First-principles data

[r2SCAN] Y2FeAl8 (P4/mmm): states at the Fermi level = 0.29 per eV per atom